1. Sr2LaAlO5 in Ima2: r²SCAN magnetic moment 0.00 μB per formula unit
2. RbMn2AlO6 in P2/m, no. 10: r2SCAN+rVV10 (remark: the magnetic order is undecided) magnetic moment 6.0 μB per formula unit
3. CdCrRh4Ga2 in P4/mmm, no. 123: r²SCAN magnetic moment 0.00 μB per formula unit
4. CeNBr in P4/nmm: r2SCAN+rVV10 magnetic moment 0.00 μB per formula unit
5. Li3Mn4CoO8 in C2/m, no. 12: r²SCAN (remark: another spin order may be lower) magnetic moment 4.10 μB per formula unit
6. NaGdSe2 in R-3m, no. 166: r2SCAN50 (remark: other calculations of this phase find no net moment) magnetic moment 7.0 μB per formula unit
7. Li2EuSi6O14 in C2: PBE+U (remark: another spin order may be lower) magnetic moment 6.99 μB per formula unit
8. Gd3Nb4O3 in Cm, no. 8: r²SCAN (remark: the magnetic order is undecided) magnetic moment 9.97 μB per formula unit
9. Ba3Ni4Ge12Si4 in I4/mmm, no. 139: PBE magnetic moment 0.00 μB per formula unit
10. CoFe in R-3m, no. 166: PBE magnetic moment 4.08 μB per formula unit
11. Sc2Hf3ZrC3N3 in Pmma, no. 51: r²SCAN magnetic moment 0.00 μB per formula unit
12. Zr2CN in P4/mmm, no. 123: r²SCAN magnetic moment 0.00 μB per formula unit
13. CeFeSi in P4/nmm, no. 129: PBEsol magnetic moment 0.17 μB per formula unit
14. PrOs2B2 in Fddd, no. 70: r²SCAN (remark: 4f moments left out) magnetic moment 0.00 μB per formula unit
15. Co3GaGe2 in P6/mmm, no. 191: r²SCAN (remark: other calculations of this phase find no net moment) magnetic moment 1.00 μB per formula unit
16. In4AsP3 in I-42m, no. 121: r²SCAN magnetic moment 0.00 μB per formula unit